DFT results

compound  space group  system  functional  remark  net spin moment [μB per atom]
Hf1 N4 V1 Zr2  No. 5  FM state  HSE  -  0.28
BaSr4O5  R-3m  -  r2SCAN+rVV10  -  0.00
Cr2 Ga1 Pt9  No. 123  -  r²SCAN  -  0.50
O2 Pb1 Zr2  No. 139  -  r²SCAN  the magnetic order is undecided  0.00